beta-TiCl₃ by r2SCAN, from the optical spectrum -> intraband plasma energy ħω_p 2.16 eV
Sr2Pb3 in P4/mbm by r2SCAN -> formation energy -0.60 eV/atom
MoO2(TeO3) in P21 by r2SCAN+rVV10 -> formation energy -1.66 eV/atom
orthorhombic Ag₅AsS₄Cl₂ in Amm2, orthorhombic by a fit to the RPA's screening (on r2SCAN's bands) -> inverse screening radius 1.29 Å⁻¹
tetragonal Cs₂Cu₉Te₂Se₅ in I4mm, tetragonal by PBE -> net magnetic moment μ 0.00 μB/atom
MoTe2 in C2/m by PBEsol -> net magnetic moment μ 0.00 μB/atom
TiMoC in P3m1 by WC -> average DOS within approximately ±0.2 eV of the Fermi level 0.638 states/eV per atom, mean Fermi velocity ⟨vF⟩ 2.062 10⁵ m/s
AlN by MEAM (force field) -> lowest q = 0 optical phonon frequency ν_opt (minus sign if imaginary) 195.4 cm^-1
monoclinic ZnPtV₂O₈ in C2/m, monoclinic, N substituting for O by r2SCAN -> room-temperature linewidth of the acceptor emission band 0.51 eV, Huang-Rhys factor of the defect 5.5
BiSbTe3, sheet, two layers, parallel, Te over Te by PET-OMAD-S+D3(BJ) (machine-learned potential) -> interlayer binding energy of the bilayer 0.385 J m-2
Nb2C in P-3m1, (10-10) surface, 21.7 Å film by PBE -> theoretical Eg 0.00 eV; vs experimental value: bulk NbC0.5 (alloy, orthorhombic): band gap = 0 eV (a metal, no gap)
NiCu6H2 in R-3m by r2SCAN -> electrical resistivity of a square nanowire 8 nm wide at 300 K (r2SCAN) 9.3 μΩ·cm
Cs2S in Fm-3m by PET-OMat-S (machine-learned potential) -> isotropic shear modulus μ (Hill approximation) 5.88 GPa, aggregate Young's modulus Y (VRH) 15.35 GPa, c11 25.71 GPa, c12 6.91 GPa, c44 4.25 GPa
TlBa2UO6 in Fm-3m by r2SCAN+U -> maximum atomic magnetic moment μ_max 0.88 μ_B, μ_0M_s 0.00 T, energy of the lowest non-ferromagnetic order relative to the ferromagnetic state -2.6 meV per magnetic atom
tetragonal Tm₄IrHg₃ in P4/mmm, tetragonal by r2SCAN -> theoretical density 13.42 g/cm^3, energy above the convex hull of competing phases 16 meV per atom, DOS at the Fermi level 0.53 per eV per atom
orthorhombic ScVAs₂Te₂ in Imm2, orthorhombic by r2SCAN -> theoretical density 6.37 g/cm^3, energy above the convex hull of competing phases 173 meV per atom, E_coh per atom 3.82 eV/atom, DOS at the Fermi level 0.03 per eV per atom
monoclinic TlGeBO₅ in C2/c, monoclinic by r2SCAN -> theoretical density 7.74 g/cm^3, E_coh per atom 4.98 eV/atom
Na2Mg3Pb2 in Ibam by r2SCAN -> theoretical density 4.83 g/cm^3, energy above the convex hull of competing phases 31 meV per atom, E_coh per atom 2.03 eV/atom, DOS at the Fermi level 0.19 per eV per atom
hexagonal Sc₂TaN₃ in P6₃/mmc, hexagonal by r2SCAN -> theoretical Eg 0.00 eV
rhombohedral Sc₂AsSe in R-3m, rhombohedral by r2SCAN -> minimum over directions of the r2SCAN phonon-limited resistivity ρ at 300 K 17.68 μΩ·cm, r2SCAN electrical resistivity anisotropy ratio (max/min) 1.26, r2SCAN electron-phonon resistivity at 77 K in the Ziman approximation 2.25 μΩ·cm, phonon-limited temperature coefficient of resistivity α (r2SCAN, 300 K) 0.38 % per K, Drude mean free time of electrons at 300 K from the r2SCAN functional 12.4 fs, r2SCAN plasma frequency 4.57 eV
Pt3TlAs in P4mm by r2SCAN -> r2SCAN plasma frequency 3.22 eV, electrical resistivity of a square nanowire 8 nm wide at 300 K (r2SCAN) 40.2 μΩ·cm, r2SCAN electron-phonon resistivity at 77 K in the Ziman approximation 3.93 μΩ·cm, phonon-limited temperature coefficient of resistivity α (r2SCAN, 300 K) 0.35 % per K, Drude mean free time of electrons at 300 K from the r2SCAN functional 24.9 fs, resistivity anisotropy ρ_max/ρ_min 1.73
tetragonal B₂AsN in P-4m2, tetragonal by rSCAN -> V/N 9.5 A^3/atom
tetragonal Al₂AsP in I-42d, tetragonal by r2SCANh -> theoretical lowest direct bandgap 2.29 eV, theoretical density 3.08 g/cm^3, energy above the convex hull of competing phases 4 meV per atom
hcp Hf in P63/mmc, +4.5% shear strain between [1-100] and [11-20] by r2SCAN -> lowest q = 0 optical phonon frequency ν_opt (minus sign if imaginary) 86.14 cm^-1